Simulation summary

Within r2SCAN+rVV10, amorphous Se-Sb-Ge-Te (19 at.% Sb, 18 at.% Ge and 18 at.% Te, balance Se) (remark: a learned potential made the glass; this method failed its lab check; its conductivities tend to be low) is found to have a diffuson thermal conductivity (Allen-Feldman) at 300 K of 0.139 W/mK and an α(300 K) of 0.110 mm²/s.
Within r2SCAN+rVV10, amorphous titanium niobium tantalum bismuth oxide (Ti0.3Nb0.26Ta0.24Bi0.2O2.15) (remark: a learned potential made the glass; this method failed its lab check; its conductivities tend to be low) is found to have a diffuson thermal conductivity (Allen-Feldman) at 300 K of 0.707 W/mK and an α(300 K) of 0.315 mm²/s.
Within r2SCAN+rVV10, amorphous Sb44Te56 (remark: a learned potential made the glass; this method failed its lab check; its conductivities tend to be low) is found to have a diffuson thermal conductivity (Allen-Feldman) at 300 K of 0.165 W/mK and an α(300 K) of 0.143 mm²/s.
amorphous Si34.3Zr5.6O20.4N39.6 was studied in r2SCAN+rVV10 (remark: a learned potential made the glass; this method failed its lab check; its conductivities tend to be low), where its diffuson thermal conductivity (Allen-Feldman) at 300 K equals 1.07 W/mK and its α(300 K) equals 0.520 mm²/s.
Within r2SCAN+rVV10, amorphous Ge3PSe6 (remark: a learned potential made the glass; this method failed its lab check; its conductivities tend to be low) is found to have a diffuson thermal conductivity (Allen-Feldman) at 300 K of 0.155 W/mK and an α(300 K) of 0.118 mm²/s.
amorphous Ge-Se-Te (31 at.% Se and 22 at.% Te, balance Ge) was studied in r2SCAN+rVV10 (remark: a learned potential made the glass; this method failed its lab check; its conductivities tend to be low), where its diffuson thermal conductivity (Allen-Feldman) at 300 K equals 0.180 W/mK and its α(300 K) equals 0.128 mm²/s.
Within r2SCAN+rVV10, amorphous 72.7ZnO–20.3GeO2–7In2O3 (mol%) (remark: a learned potential made the glass; this method failed its lab check; its conductivities tend to be low) is found to have a diffuson thermal conductivity (Allen-Feldman) at 300 K of 0.701 W/mK and an α(300 K) of 0.270 mm²/s.